First-principles data

* ThCr2Si2-type BaPd2As2 (space group I4/mmm): DFT (PBEsol) conventional cell volume 207.5 Å³, number of atoms in the cell 10
* Hg2RhTaO6 (mercury rhodium tantalum oxide) (space group No. 148): r2SCAN meta-GGA conventional cell volume (hexagonal axes) 357.6 Å³, number of formula units Z 3
* Sc2S3 (space group Fddd): PET-OMat-S (machine-learned potential) conventional cell volume (Z = 16) 1720 Å³, volume per atom 21.50 Å³
* KClF (space group No. 139): DFT (PBEsol) conventional cell volume (Z = 4) 259.1 Å³